Q: What does the study of adsorption in BEEF-vdW (on RPBE's structures) give for an Al$_{4}$Fe$_{3}$Mn(110) slab (space group I4/mmm) (slab: large)?
A: The BEEF-vdW uncertainty in the adsorption energy of COOH is 0.23 eV, the BEEF-vdW uncertainty in the adsorption energy of HCOO is 0.35 eV and the BEEF-vdW ensemble standard deviation of E$_{ads}$(COOH) − E$_{ads}$(HCOO) is 0.24 eV.